Cs2(O2)F6 (space group P1) | DFT (r2SCAN) | energy spacing of the two uppermost valence bands 0.34 eV